Simulation summary

Compound	Symmetry	Case	Theory	Remark	Result	expt.
RbK2AlSb2	Ibam	-	r2SCAN+rVV10	-	volume per atom 38.5 Å³ per atom	-
ZnPtRh2O6	Cmmm, no. 65	-	DFT-r2SCAN	-	oxygen 2p occupation number per atom 4.9; normalized first moment of the occupied O 2p projected density of states about E_F -4.40 eV	-
Sc6Co2Ge	Immm, no. 71	-	DFT-r2SCAN	-	plasma energy ħω_p 1.51 eV; rms Fermi velocity ⟨v_F²⟩^(1/2) 1.98 ×10⁵ m/s; ρ_0λ product 46.0 ×10⁻¹⁶ Ω m²; smallest principal plasma frequency 1.09 eV; ω_p,max 1.73 eV; resistivity scaling figure of merit ρλ for the best axis 37.3 ×10⁻¹⁶ Ω m²	-
LuScTi4Ni8Pd10	P4mm, no. 99	neutral titanium monovacancy, in the titanium-rich limit	DFT-r2SCAN	-	E_form 3.53 eV	-
Ga3Al2N5	Imm2, no. 44	-	DFT-PBEsol	-	static dielectric constant ε_0 9.6	-
Rh(001) bonded to LiNbO3(11−20)	-	-	r2SCAN+rVV10	-	vertical distance across the interface 1.55 Å	-
MgNiO3	Pnma, no. 62	-	r2SCAN+U	-	E_above_hull 172 meV atom⁻¹; ρ 4.96 g cm⁻³	-
Ca2GaSn	Amm2, no. 38	-	DFT-r2SCAN	-	ρ 3.93 g cm⁻³; ΔE vs. competing phases 17 meV atom⁻¹; cohesive energy of the solid 3.25 eV/atom; D(E_F) 0.27 per eV per atom	-
Ca4Sb2S	I4/mmm, no. 139	-	r2SCAN+rVV10	-	antimony 5s occupation number per atom 1.8; VBM-referenced center of mass of the occupied Sb 5s partial DOS -8.31 eV; antimony 5p occupation number per atom 4.9; VBM-referenced center of mass of the occupied Sb 5p partial DOS -1.40 eV; sulfur 3p occupation number per atom 5.4; VBM-referenced center of mass of the occupied S 3p partial DOS -4.23 eV	-
SrP3	C2/m	at 600 K	DFT-r2SCAN	-	frequency at which the normalised accumulated lattice thermal conductivity for 100 nm crystallites reaches 50% 54 cm^-1; frequency at which the normalised accumulated lattice thermal conductivity for 100 nm crystallites reaches 90% 123 cm^-1	-
TlReCl4	P-1, no. 2	-	r2SCAN+rVV10	-	formation enthalpy -1.01 eV/atom	-
potassium dithionate (K2S2O6)	P321, no. 150	-	DFT-r2SCAN	-	formation enthalpy -1.78 eV/atom	formation enthalpy = -1.794 eV/atom (trigonal)
In3AlSb4	P-43m	(210) surface, ending in half a plane of In over Sb	r2SCAN+rVV10	-	surface energy γ 0.80 J/m^2	-
Ca3Ir	Cmcm, no. 63	-	r2SCAN+rVV10	-	CIELAB lightness 76; a* value -1; CIE 1976 b* coordinate 5; CIE 1976 a,b chroma 5	-
V6NiPd	Pm-3, no. 200	-	DFT-r2SCAN	-	interband contribution to ε_2 at 3 eV 18; interband contribution to ε_2 at 5 eV 9.4	-
ZrWMo2Si8	P4/mmm	-	rev-vdW-DF2	-	density of states within about 0.4 eV of the Fermi energy 0.227 states/eV per atom	-
SrPd4O8	R-3m	-	DFT-r2SCAN	-	T_N 14 K; magnetic transition temperature from mean-field theory (MFT) 35 K; Weiss temperature -77 K	-
WCo2Ni	I-4m2, no. 119	(100) slab, 7.1 Å thick layer	DFT (LDA)	-	total magnetic moment per atom 0.31 μB/atom	-
AgGeTeSe	P4mm, no. 99	-	r2SCAN+rVV10	-	unscreened Drude plasma frequency ħω_p 4.98 eV; minimum Drude plasma frequency over polarization directions 0.74 eV; energy of the lowest plasmon mode 1.76 eV; width of the transparent region above the plasmon frequency 0.00 eV; total solar absorptance of an opaque surface 50 %; visible light transmittance of a 10 nm film 35 %	-
La3Rh2In3	C2/m, no. 12	(010) slab, 4.8 Å thick layer	DFT-PBEsol	-	surface energy γ 1.13 J/m^2	-
YSbSe	I4/mmm, no. 139	-	DFT-HSE06	-	calculated energy gap including spin-orbit interaction 0.00 eV	-
WSi4As2P4	P-6m2	-	DFT-HSE06	-	calculated minimum vertical gap between the valence and conduction bands 0.94 eV	-
Ge/Al0.9375In0.0625As heterojunction, (110) orientation, at the in-plane lattice constant of GaAs	-	-	HSE06+SOC	this method failed a lab check: barrier for electrons	conduction-band offset (Al0.9375In0.0625As minus Ge) 0.030 eV	-
two-layer Li2TeO3	-	-	r2SCAN+rVV10	this method failed a lab check: normal stiffness	normal stiffness per unit area 48.5 GPa/nm	-